Simulation summary

Q: What does r²SCAN+U give for Li₄Ni₅Co₃O₁₆ (lithium nickel cobalt oxide) in Cm, #8?
A: The other spins edge below the valence band top is 0.63 eV and the other spins edge above the conduction band bottom is 0.26 eV.

Task: estimate the r²SCAN+rVV10 result for Ba2Sr3Bi3 in P63/mcm.
Answer: states at the Fermi level 0.13 per eV per atom

Q: What does DFT-r2SCAN give for CaMnCuAs₂ (calcium manganese copper arsenide) in I4̄m2, #119?
A: The interband ε2 (3 eV) is 11 and the interband ε2 (5 eV) is 7.9.

Task: estimate the DFT-HSE06 result for the In_Hf–F_O center in monoclinic HfO₂ in P2₁/c, #14.
Answer: metastable transition level above valence band (-1/-2) 4.63 eV and metastable transition level below conduction band (-1/-2) 1.06 eV

Task: estimate the r²SCAN shifted to the HSE06 gap result for SrNiC₂ (strontium nickel carbide) in Amm2, #38.
Answer: refractive index at long wavelengths 3.18, electronic permittivity 10.1, refractive index at 589 nm 4.61, birefringence at long wavelengths 0.686, birefringence at 589 nm 0.984 and onset of direct absorption at 1 per μm 1.21 eV

Q: What does r²SCAN+U give for AlVO₄B in P2₁/c, #14?
A: The calculated least direct gap is 2.53 eV.

Task: estimate the r²SCAN+rVV10 result for Pt₂B(0001) on a La₂GeI₂(0001) substrate (remark: this method failed a lab check: work of separation).
Answer: work of separation 0.50 J/m²

Q: What does DFT-r2SCAN give for Ba₃Na₃AsSb₂ in P6̄2m, #189?
A: The lattice constant a is 8.419 Å and the lattice constant c is 4.981 Å.

Task: estimate the DFT-PBEsol result for Mn_Ag (3-fold site) in Ag₂SiS₃ in P2₁/c, #14 (1 in 8).
Answer: net spin moment of the cell 4.083 μB and largest spin moment on one atom 3.517 μB

Task: estimate the DFT-r2SCAN result for Cu₆ZnGe (copper zinc germanide) in P6̄m2, #187.
Answer: absorption of a small sphere in water (400 to 700 nm) 22 μm²/μm³ and absorption of a small sphere in water (700 to 1350 nm) 2.4 μm²/μm³

Q: What does DFT-r2SCAN give for FeRhIr2 in Pmm2?
A: The nearest neighbours (Rh–Ir) is 2.64 Å, the nearest neighbours (Fe–Rh) is 2.66 Å and the nearest neighbours (Fe–Ir) is 2.67 Å.

Task: estimate the DFT-HSE06 result for TaAg₃Te₂Se₂ in Cmm2, #35.
Answer: electronic permittivity 5.62, refractive index 2.37, birefringence 0.063, reflectance below the gap 0.166 and electronic polarisability 35.3 Å³ per formula unit

Q: What does DFT-r2SCAN give for the Sc-Fe compound Sc₃Fe in Pnma, #62?
A: The states at the Fermi level is 0.55 per eV per atom.

Q: What does DFT-r2SCAN give for SrLa3Ru in Cmmm?
A: The plasma frequency is 2.28 eV, the rms Fermi velocity is 2.72 ×10⁵ m/s, the resistivity times mean free path is 27.8 ×10⁻¹⁶ Ω m², the lowest plasma frequency is 2.16 eV, the highest plasma frequency is 2.43 eV and the resistivity times mean free path along best axis is 23.1 ×10⁻¹⁶ Ω m².

Task: estimate the r²SCAN+rVV10 result for Pb₃Bi₂S₆ (lead bismuth sulfide) in C2/m, #12 (at 300 K).
Answer: cubic forces at classical thermal displacements percent of harmonic 22, four phonon percent of heat carrying phonons scattering 15 and tunnelling percent of conductivity 42

Q: What does DFT-r2SCAN give for Pb4Zr2Sb2O13 in Imm2?
A: The formation energy is -2.13 eV/atom.